- ReTe2 (P-1), holes: r2SCAN + SOC (remark: The undoped crystal's own electrons and holes change the coefficient by 10 μV/K or more up to 10¹⁹ per cm³ at 600 K and up to 10²⁰ at 900 K, and the second set's often at heavier doping and lower temperature too. Those values hang on the gap, and on giving electrons and holes the same relaxation time. r2SCAN usually makes a gap too narrow. HSE06 gives these bands a gap of 0.81 eV) Seebeck coefficient at 900 K and a carrier concentration of 1e+18 cm⁻³ 133 μV K⁻¹, Seebeck coefficient at 900 K and a carrier concentration of 1e+19 cm⁻³ 207 μV K⁻¹, Seebeck coefficient at 900 K and a carrier concentration of 1e+20 cm⁻³ 269 μV K⁻¹, Seebeck coefficient at 900 K and a carrier concentration of 1e+21 cm⁻³ 99 μV K⁻¹
- Cu2CdGeTe3S (Cm), holes: r2SCAN + SOC (remark: The undoped crystal's own electrons and holes change the coefficient by 10 μV/K or more up to 10¹⁸ per cm³ at 300 K, up to 10¹⁹ at 600 K and up to 10²⁰ at 900 K, and the second set's often at heavier doping and lower temperature too. Those values, of which some even have their sign reversed, hang on the gap, and on giving electrons and holes the same relaxation time. r2SCAN usually makes a gap too narrow. HSE06 gives these bands a gap of 0.66 eV) Seebeck coefficient at 900 K and a carrier concentration of 1e+18 cm⁻³ -47 μV K⁻¹, Seebeck coefficient at 900 K and a carrier concentration of 1e+19 cm⁻³ 23 μV K⁻¹, Seebeck coefficient at 900 K and a carrier concentration of 1e+20 cm⁻³ 218 μV K⁻¹, Seebeck coefficient at 900 K and a carrier concentration of 1e+21 cm⁻³ 125 μV K⁻¹
- AgSnSeF (P4/nmm), holes: HSE06 + SOC Seebeck coefficient at 900 K and a carrier concentration of 1e+18 cm⁻³ 733 μV K⁻¹, Seebeck coefficient at 900 K and a carrier concentration of 1e+19 cm⁻³ 535 μV K⁻¹, Seebeck coefficient at 900 K and a carrier concentration of 1e+20 cm⁻³ 337 μV K⁻¹, Seebeck coefficient at 900 K and a carrier concentration of 1e+21 cm⁻³ 139 μV K⁻¹
- malayaite (CaSnSiO5), electrons: HSE06 + SOC Seebeck coefficient at 900 K and a carrier concentration of 1e+18 cm⁻³ -529 μV K⁻¹, Seebeck coefficient at 900 K and a carrier concentration of 1e+19 cm⁻³ -332 μV K⁻¹, Seebeck coefficient at 900 K and a carrier concentration of 1e+20 cm⁻³ -151 μV K⁻¹
- tetragonal zircon BiVO4 (I41/amd), electrons: r2SCAN + SOC Seebeck coefficient at 900 K and a carrier concentration of 1e+18 cm⁻³ -776 μV K⁻¹, Seebeck coefficient at 900 K and a carrier concentration of 1e+19 cm⁻³ -577 μV K⁻¹, Seebeck coefficient at 900 K and a carrier concentration of 1e+20 cm⁻³ -378 μV K⁻¹, Seebeck coefficient at 900 K and a carrier concentration of 1e+21 cm⁻³ -178 μV K⁻¹
- CsPdCl3 (Ibam), electrons: r2SCAN + SOC Seebeck coefficient at 900 K and a carrier concentration of 1e+18 cm⁻³ -775 μV K⁻¹, Seebeck coefficient at 900 K and a carrier concentration of 1e+19 cm⁻³ -578 μV K⁻¹, Seebeck coefficient at 900 K and a carrier concentration of 1e+20 cm⁻³ -379 μV K⁻¹, Seebeck coefficient at 900 K and a carrier concentration of 1e+21 cm⁻³ -175 μV K⁻¹
- TlSmS2 (R-3m), electrons: r2SCAN + SOC Seebeck coefficient at 900 K and a carrier concentration of 1e+18 cm⁻³ -801 μV K⁻¹, Seebeck coefficient at 900 K and a carrier concentration of 1e+19 cm⁻³ -602 μV K⁻¹, Seebeck coefficient at 900 K and a carrier concentration of 1e+20 cm⁻³ -405 μV K⁻¹, Seebeck coefficient at 900 K and a carrier concentration of 1e+21 cm⁻³ -214 μV K⁻¹
- MgGa2SnO6 (R3), electrons: HSE06 + SOC Seebeck coefficient at 900 K and a carrier concentration of 1e+18 cm⁻³ -472 μV K⁻¹, Seebeck coefficient at 900 K and a carrier concentration of 1e+19 cm⁻³ -278 μV K⁻¹, Seebeck coefficient at 900 K and a carrier concentration of 1e+20 cm⁻³ -110 μV K⁻¹